{"formula": "Ba2Lu2O5", "sg": "P4/mmm, tetragonal", "xc": "r²SCAN", "B0 [GPa]": 105}
{"formula": "MgHfNi2", "sg": "Fm-3m, cubic", "xc": "HSE", "B0 [GPa]": 132}
{"formula": "CaY2Au4In", "sg": "R-3m, rhombohedral", "xc": "r²SCAN", "B0 [GPa]": 85}
{"formula": "Mg5Pt", "sg": "P-62m, hexagonal", "xc": "r²SCAN", "B0 [GPa]": 64}
{"formula": "PtAlO2", "sg": "R-3m, rhombohedral", "xc": "r²SCAN", "B0 [GPa]": 239}
{"formula": "AgI", "sg": "F-43m", "measured": "bulk modulus = 24.3 GPa (cubic ZnS type, mean cation polyhedral modulus, equals crystal's by symmetry)", "xc": "r2SCAN+rVV10", "B0 [GPa]": 32}
{"formula": "CaMo2O2(PO4)2", "sg": "C2/c, monoclinic", "xc": "r2SCAN+U", "B0 [GPa]": 124}
{"formula": "La4PdGa", "sg": "C2/c, monoclinic", "xc": "r²SCAN", "B0 [GPa]": 30}
{"formula": "IrPd2Sn4", "sg": "R-3m, rhombohedral", "xc": "r²SCAN", "B0 [GPa]": 113}
{"formula": "BiScIn2O6", "sg": "R3, rhombohedral", "xc": "r²SCAN", "B0 [GPa]": 157}
{"formula": "AgCu4Sn", "sg": "F-43m, cubic", "xc": "DFT-LDA", "B0 [GPa]": 152}
{"formula": "AgGaSTe", "sg": "I212121, orthorhombic", "xc": "MACE-MPA-0 (machine-learned potential)", "B0 [GPa]": 42}